DFT results

Compound	Space group	Case	Method	Remark	Result	measured
orthorhombic W₃RhP₂	Imm2, #44	-	r²SCAN+rVV10	-	volumetric mass density 13.56 g/cm³; E_compound − E_competing phases 123 meV per atom; cohesion energy 6.66 eV atom⁻¹; DOS at the Fermi level 0.37 per eV per atom	-
orthorhombic YPd₄P₂	Pnma, #62	-	DFT-r2SCAN	-	EFG Vzz (Y) -3.44 ×10²¹ V/m²; quadrupole asymmetry parameter for yttrium 0.55	-
monoclinic Ba₃Sr₂CaO₆	C2/m, #12	at a temperature of 300 K	DFT-r2SCAN	-	median mean free path of heat-carrying phonons 14 nm; median group velocity vg of the heat carriers 2.4 km/s; median τ of heat-carrying phonons 5.3 ps	-
FePd	P4/nmm	-	DFT-r2SCAN	-	average volume per atom 13.7 Å³/atom	-
orthorhombic CuInSeS	I2₁2₁2₁, #24	(110) slab, S termination above CuIn, from the bulk band edges	DFT-r2SCAN	-	surface electron affinity 4.88 eV	-
monoclinic Cs₂MoCl₄F₂	C2/m, #12	-	r²SCAN+U+rVV10	-	average volume per atom 28.0 Å³/atom	-
Bi3WO7	C2	-	r²SCAN+U	-	electron m* at 2° relative to the a axis 1.1 m₀; me*[010] 4.2 m₀; effective electron mass at 2° to the ab-plane normal 7.3 m₀	-
HfZrFe	C2/m	-	DFT-r2SCAN	-	enthalpy of formation 0.01 eV atom⁻¹	-
orthorhombic Y₂CoRhGa₄	Amm2, #38	-	DFT-r2SCAN	-	EFG Vzz (Co) 1.48 ×10²¹ V/m²; quadrupole asymmetry parameter for cobalt 0.10; absolute value of the nuclear quadrupole coupling constant of cobalt 15.1 MHz; highest-frequency Co NQR line 3.23 MHz; EFG Vzz (Rh) -4.46 ×10²¹ V/m²; quadrupole asymmetry parameter for rhodium 0.02	-
CsYIn2Br6	R3	-	r²SCAN+rVV10	-	average volume per atom 38.0 Å³/atom	-
cubic Y₂RhPt	Fm3̄m, #225	-	DFT-r2SCAN	-	color coordinate L* 74; CIELAB red-green coordinate a* 3; CIE b* 11; CIELAB chroma C* 11	-
rhombohedral Cu₃Co₉O₁₆	R3m, #160	-	DFT-HSE06	-	calculated band gap in one spin channel 1.72 eV	-
orthorhombic SrLaVO₄	Cmcm, #63	-	OFR2	doubtful: it includes the strain energy of another functional's geometry	relative energy E_rel (reference: I4mm ordering) 3.917 meV per atom	-
cubic Ba₂RhTiO₆	Fm3̄m, #225	-	DFT-r2SCAN	-	average net Bader charge per Ba atom 1.58 e; average net Bader charge per Rh atom 1.61 e; average net Bader charge per Ti atom 2.28 e; average net Bader charge per O atom -1.18 e	-
monoclinic Ba₃Co₂RuO₉	Cm, #8	-	r²SCAN+U	-	dNN(Co–O) 1.85 Å; dNN(Ru–O) 1.92 Å; dNN(Ba–O) 2.80 Å	-
monoclinic In₈Te₁₂S₃	C2/c, #15	-	r²SCAN+rVV10	-	energy above the hull (EAH) 0.0 meV per atom; cohesion energy 3.09 eV atom⁻¹; volumetric mass density 5.69 g/cm³; formation energy with SOC -0.454 eV atom⁻¹	-
tetragonal LaUO₂I₂	P4mm, #99	-	r²SCAN+rVV10 shifted to the HSE06 gap	-	refractive index at 589 nm (E ⊥ c) 2.68; nc(589 nm) 2.36	-
Rh₂S₃(001)/CoAl₂O₄(110) interface	-	-	r²SCAN+rVV10	-	ideal work of separation (W_sep) 1.72 J m⁻²; closest atomic contact across the interface 2.01 Å; interfacial dipole 0.10 eV	-
tetragonal CeCr₂Si₂C	P4/mmm, #123	-	DFT-r2SCAN	-	enthalpy of formation -0.44 eV atom⁻¹	-
monoclinic Ca₂Ir₂Si₂B	C2/m, #12	-	DFT-r2SCAN	-	bulk elastic modulus 102 GPa	-
α-cristobalite SiO₂	-	selenium-for-silicon substitution (SeSi), 1 of 8 replaced	DFT-HSE06	-	calculated largest eigenvalue gap in the neighborhood of the Fermi level 5.393 eV; calculated energy separation between the highest filled and lowest empty states 5.393 eV	undoped SiO2 (quartz, P3121): band gap = 9.0 eV (approximate)
hexagonal YOs₃Be₂Al₆	P6/mmm, #191	-	DFT-r2SCAN	-	bulk elastic modulus 159 GPa	-
infinite-layer SrCuO2	P4/mmm	-	DFT-r2SCAN	-	mh (∥ ab) 0.31 m₀	-
tetragonal Rh₈In	I4/mmm, #139	-	DFT-r2SCAN	-	PDOS(EF) of rhodium 4d orbitals per eV per atom of Rh 1.47; PDOS(EF) of indium 5s orbitals per eV per atom of In 0.025; PDOS(EF) of indium 5p orbitals per eV per atom of In 0.14	-